Calculated properties

compound & space group & method & conventional cell volume (hexagonal axes, 33 atoms) [Å³] & volume per atom [Å³] \\
\hline
Al$_3$Fe$_8$ & #166 & DFT-r2SCAN & 401.3 & 12.16 \\